Computed values

compound, symmetry, method, remark, result
hexagonal Al3C3Sc, P6_3/mmc, r2SCAN+rVV10, -, net magnetic moment 0.00 μB per formula unit
MnGaSi, P4/nmm, r²SCAN, -, total spin moment 2.2 μB per formula unit
monoclinic O15Pb16S, Cm, HSE06+D3, -, net magnetic moment 0.00 μB/formula unit
monoclinic GeO8P2Zn, C2/m, r2SCAN+rVV10, -, total magnetic moment per formula unit 0.00 μB
In2Zr6C3Se6, P63/m, r²SCAN, -, total spin moment per formula unit 0.00 μB
monoclinic In8LaSc7Se16, C2/m, r²SCAN, -, total spin moment 0.00 μB per formula unit
Ba2MnZnO2SeS, P3m1, SOGGA, another spin order may be lower, total spin moment per formula unit 5.00 μB
C14 Cr2Ta, -, r²SCAN, -, total magnetic moment per formula unit 0.00 μB